Crystal	Space group	Functional	Result
Ag2NO3	I-42m	optB86b-vdW	calculated density 5.06 g/cm³; decomposition energy (negative if stable) 134 meV atom⁻¹
Cs5MnO4	No. 2	r2SCAN meta-GGA	calculated density 4.94 g/cm³; cohesive energy (E_coh) 3.24 eV/atom
ScMo2B4	Immm	r2SCAN meta-GGA	calculated density 6.65 g/cm³; cohesive energy (E_coh) 6.43 eV/atom; D(EF) 0.21 per eV per atom
La3Ac2Sb3As	No. 193	r2SCAN meta-GGA	calculated density 7.29 g/cm³; decomposition energy (negative if stable) 81 meV atom⁻¹; cohesive energy (E_coh) 4.62 eV/atom; D(EF) 0.79 per eV per atom